| crystal | symmetry | theory | result |
|---|---|---|---|
| Bi₂Te₂Se | P2₁/m | PET-MAD-S 1.6 (machine-learned potential) | volume of the conventional unit cell (Z = 2) 339.1 Å³ |
| WGeSi | Cm | r2SCAN | volume of the conventional unit cell (24 atoms) 341.4 Å³ |
| Nb₂IrAl₃ | P6₃/mmc | r2SCAN | volume of the conventional unit cell 185.1 Å³; number of formula units Z 2 |
| Mg₂CdZn₃O₆ | P31m | r2SCAN | volume of the conventional unit cell 149.3 Å³; number of formula units Z 1 |
| CoRuAs₄ | P2/m | r2SCAN | volume of the conventional unit cell 96.60 Å³; number of atoms in the cell 6; volume per atom 16.10 Å³ |
| SrPb₅Te₆ | C2/m | PET-OMat-S (machine-learned potential) | volume of the conventional unit cell 863.1 Å³; number of atoms in the cell 24 |
| ZrMnPd6 | P4/mmm | MACE-MPA-0 (machine-learned potential) | volume of the conventional unit cell 128.1 Å³; number of atoms in the cell 8 |
| Sc₄InAl₂N₇ | R3m | PET-OMat-S+D3(BJ) (machine-learned potential) | volume of the conventional unit cell (hexagonal axes) 444.1 Å³; number of atoms in the cell 42; volume per atom 10.57 Å³ |
| SiIrGe | P6₃/mmc | PBEsol | volume of the conventional unit cell (6 atoms) 88.40 Å³ |
| Zn₃SeS₂ | Cc | r2SCANh | volume of the conventional unit cell 493.9 Å³; number of atoms in the cell 24; volume per atom 20.58 Å³ |
| CuFeBi | P4/nmm | PBEsol | volume of the conventional unit cell 100.8 Å³; number of formula units Z 2 |
| MgCdHg₃S₅ | R3m | HSE06 | volume of the conventional unit cell (hexagonal axes) 755.9 Å³; number of atoms in the cell 30; volume per atom 25.20 Å³ |
| SnGe₆SeS₄Te₂ | Imm2 | r2SCAN | volume of the conventional unit cell 679.6 Å³; number of atoms in the cell 28; volume per atom 24.27 Å³ |
| Sn4Te5 | I4/m | mBEEF | volume of the conventional unit cell (Z = 2) 588.0 Å³ |
| Mg₂NiCuGe₂ | Ibam | r2SCAN | volume of the conventional unit cell 383.3 Å³; number of formula units Z 4 |
| SrCl₂·6H₂O | P321 | r2SCAN+rVV10 | volume of the conventional unit cell 216.1 Å³; number of atoms in the cell 21 |
| RhRu | P3m1 | PBEsol | volume of the conventional unit cell (4 atoms) 53.76 Å³ |
| RbCuC₂ | P4₂/mmc | PET-OMat-S (machine-learned potential) | volume of the conventional unit cell 205.8 Å³; number of atoms in the cell 8 |
| TiV₂Mo | Fm3̄m | PET-MAD-S 1.6 (machine-learned potential) | volume of the conventional unit cell (16 atoms) 235.7 Å³ |
| NbCoSi | Pnma | PBE | volume of the conventional unit cell (12 atoms) 161.8 Å³; volume per atom 13.48 Å³ |
| CaY₂Te₈Se₂ | P4̄m2 | vdW-DF3-opt2 | volume of the conventional unit cell (13 atoms) 385.8 Å³ |
| MgLi₂SiS₂Se₂ | C2 | MS0 | volume of the conventional unit cell (16 atoms) 342.7 Å³ |
| Cr₂C (dichromium carbide) | P3̄m1 | SevenNet-l3i5 (machine-learned potential) | volume of the conventional unit cell (3 atoms) 29.64 Å³; volume per atom 9.882 Å³ |
| Ti₃Co₂Li₃ | P6̄2m | MACE-MPA-0 (machine-learned potential) | volume of the conventional unit cell 118.8 Å³; number of atoms in the cell 8 |